Calculated properties

DFT-r2SCAN predicts that Pd4Nb5As4 (I4/m, no. 87) has an imaginary part of the dielectric constant due to interband transitions at 3 eV of 15 and an imaginary part of the dielectric constant due to interband transitions at 5 eV of 9.8.
DFT-HSE06 gives Be2ZnTe3 (Cmc21, no. 36) a calculated VBM–CBM gap of 2.72 eV.
DFT-r2SCAN gives a (001)-oriented surface of Al2Pd8Hf (Immm, no. 71) (thickness t = 18.2 Å) an E_vac − E_F of 4.71 eV.
r2SCAN+rVV10 predicts that CH3KO4S (P21/c, no. 14) has a rigidity modulus of 11.5 GPa, a Young's modulus E of 29.4 GPa, a lateral contraction ratio ν of 0.28, a ρ_calc of 2.21 g/cm^3, a K of 21.7 GPa and an A^U of 0.45.
HSE06+SOC predicts that half-Heusler HfPdSn (F-43m) has an intrinsic electrical conductivity divided by the relaxation time at 300 K of 8.8e-05 ×10¹⁸ per Ω m s, an intrinsic electrical conductivity divided by the relaxation time at 600 K of 0.057 ×10¹⁸ per Ω m s and an intrinsic electrical conductivity divided by the relaxation time at 900 K of 0.62 ×10¹⁸ per Ω m s.
DFT-r2SCAN gives Ba2Au6AlBi (R-3m) a 6s orbital population per Bi atom (occupied states) of 1.9, a centre of gravity of the occupied Bi 6s states with respect to the Fermi energy of -10.89 eV, a 6p orbital population per Bi atom (occupied states) of 3.8 and a centre of gravity of the occupied Bi 6p states with respect to the Fermi energy of -2.82 eV.
DFT-r2SCAN gives Pt2Li3Ge2 (R-3m, no. 166) a width of the photon-energy range with hyperbolic dispersion of 0.00 eV and an average interband ε₂ between 800 and 2500 nm of 15.
DFT (LDA) gives Hf4Ge4SeS3 (I4mm, no. 107) an excess enthalpy over a mechanical mixture of P4/nmm HfGeSe and P4/nmm HfGeS of 10.44 meV/atom.
HSE06+BSE predicts that VNbSc2O8 (I-4m2, no. 119) has a binding energy of the lowest Q = 0 exciton of 0.945 eV, an E_X (lowest bright state) of 4.087 eV and a BSE refractive index at 589 nm of 2.258.
r2SCAN+rVV10 gives Cc Cu2GeS3(010) on Fm-3m PoO2(110) an ideal work of separation of 1.24 J m-2, a d_min (film–substrate) of 1.80 Å and a potential step due to the interface dipole of 2.17 eV.
DFT-r2SCAN predicts that AlTi4CN2 (P63/mmc, no. 194) has a compression modulus of 205 GPa.
r2SCAN+rVV10 gives V2MoTe6 (C2/m) an elastic constant C11 of 44.5 GPa, an elastic constant C12 of 23.7 GPa, an elastic constant C13 of 17.4 GPa, an elastic constant C22 of 84.7 GPa, an elastic constant C23 of 12.4 GPa and an elastic constant C33 of 78.2 GPa.
DFT-r2SCAN predicts that ScPd7Te2 (I4/mmm) has an elastic constant C11 of 142 GPa, an elastic constant C12 of 123 GPa, an elastic constant C13 of 119 GPa, an elastic constant C33 of 163 GPa, an elastic constant C44 of 60.4 GPa and an elastic constant C66 of 38.8 GPa.
DFT-r2SCAN predicts that Y2Pt9Al16 (Immm) has a real permittivity ε′ at 633 nm of -2.0 and an ε_2 at 633 nm of 17.
DFT-r2SCAN gives Gd2O2Te (I4/mmm, no. 139) an rms vibrational amplitude of gadolinium along a single axis at T = 298 K of 0.075 Å, an rms vibrational amplitude of oxygen along a single axis at T = 298 K of 0.081 Å and an rms vibrational amplitude of tellurium along a single axis at T = 298 K of 0.111 Å.
DFT-HSE06 predicts that Zn2HgCdS4 (I-42m, no. 121) (+2% [001] uniaxial strain) has a calculated minimum direct energy gap of 1.987 eV, an energy difference ΔE with respect to the unstrained lattice of 1.168 meV/atom and a uniaxial stress (tension positive) of 0.884 GPa.
r2SCAN+rVV10 predicts that HgZrI4 (C2/c) has a volume of 43.0 A^3/atom.
r2SCAN+rVV10 predicts that AlCuCaBa (R3m, no. 160) has an unscreened intraband plasma energy of 3.16 eV, a lowest unscreened intraband plasma energy over electric-field directions of 2.14 eV, a first (lowest) plasmon energy of 8.83 eV, a −ε′/ε″ (633 nm) of 1.1, an absorptance averaged over the solar spectrum in the opaque limit of 35 % and a light transmittance τ_v of a 10 nm layer of 50 %.
DFT-r2SCAN predicts that the Zr 3d XPS peak of cubic ZrPbO3 (Pm-3m, no. 221) (reference: zirconium, in space group 194) has a BE relative to the VBM of 178.87 eV, a core-level binding energy shift of 0.07 eV, an initial-state contribution to the core-level shift of -2.02 eV and a final-state screening contribution to the chemical shift of 2.09 eV.
DFT-PBEsol predicts that GaOsNbSr (F-43m, no. 216) (remark: without LO-TO splitting) has a highest-frequency Γ mode without LO–TO splitting of 213 cm-1.
DFT-r2SCAN predicts that RuY6O12 (R-3, no. 148) (at T = 300 K) has a lattice contribution to the thermal conductivity parallel to a of 3.1 W/m·K, a κ_L along b of 3.1 W/m·K and a LTC along the c-axis of 3.8 W/m·K.
DFT-HSE06 predicts that SnHg2Cu4GeSe8 (Amm2, no. 38) has a calculated VBM–CBM gap of 0.40 eV.
DFT-r2SCAN predicts that NaCa2InF8 (Pmmm) has a density-of-states mass of conduction electrons of 0.76 m_0, an effective DOS N_c (T = 300 K) of 1.7e+19 per cm³, an energy distance from the lowest conduction band to the next of 3.42 eV, an effective hole mass of 2.9 m_0, a hole DOS effective mass of 14 m_0 and an effective density of states in the valence band at 300 K of 1.3e+21 per cm³.
DFT-HSE06 predicts that Cu3Y2RbS5 (Cmcm, no. 63) has a calculated lowest direct bandgap of 2.49 eV and a calculated E_g^SOC of 2.46 eV.